Simulation summary

CaSnSe2 (P4/mmm) was studied in r²SCAN, where its unit-cell volume equals 107.7 Å³, its number of atoms in the cell equals 4 and its volume per atom equals 26.93 Å³.
LaAuAl (#44) was studied in GGA-PBEsol, where its unit-cell volume equals 272.7 Å³, its number of formula units Z equals 4 and its volume per atom equals 22.73 Å³.
PtAu5 (#65) was studied in HISS, where its unit-cell volume equals 204.8 Å³, its number of atoms in the cell equals 12 and its volume per atom equals 17.07 Å³.
FeCo4 (#164) was studied in r²SCAN, where its unit-cell volume equals 109.7 Å³ and its number of atoms in the cell equals 10.
Within GGA-PBEsol, NbV2RuN4 (#156) is found to have a unit-cell volume of 74.30 Å³, a number of formula units Z of 1 and a volume per atom of 9.287 Å³.
Within TM, NaCu2VSe4 (P-42m) is found to have a unit-cell volume (8 atoms) of 210.5 Å³ and a volume per atom of 26.31 Å³.
Within SevenNet-l3i5 (machine-learned potential), Al3GaSb4O16 (C2) is found to have a unit-cell volume (48 atoms) of 507.3 Å³.
Within SevenNet-0 (machine-learned potential), Ga2O2Se (#139) is found to have a unit-cell volume (Z = 2) of 136.2 Å³.
Within r2SCAN+rVV10, NbRuS4 (#2) is found to have a unit-cell volume of 229.3 Å³, a number of atoms in the cell of 12 and a volume per atom of 19.11 Å³.
Ag (Fm-3m) was studied in LDA, where its unit-cell volume equals 64.11 Å³, its number of atoms in the cell equals 4 and its volume per atom equals 16.03 Å³.
Within PET-OMAD-S (machine-learned potential), Sc2TaCo (#44) is found to have a unit-cell volume of 140.5 Å³, a number of atoms in the cell of 8 and a volume per atom of 17.56 Å³.
MgNb4Se8 (#216) was studied in r²SCAN, where its unit-cell volume (Z = 4) equals 1179 Å³ and its volume per atom equals 22.68 Å³.
SnZnSi2O6 (#15) was studied in CHGNet 0.3.0 (machine-learned potential), where its unit-cell volume equals 566.5 Å³, its number of formula units Z equals 4 and its volume per atom equals 14.16 Å³.
Ca5Ni2Sb6 (#55) was studied in GGA-PBE, where its unit-cell volume equals 733.2 Å³, its number of formula units Z equals 2 and its volume per atom equals 28.20 Å³.
Within r²SCAN, Mo2GaC MAX phase is found to have a unit-cell volume of 105.9 Å³ and a number of formula units Z of 2.
KTaSe3 (#36) was studied in r²SCAN, where its unit-cell volume equals 569.0 Å³, its number of formula units Z equals 4 and its volume per atom equals 28.45 Å³.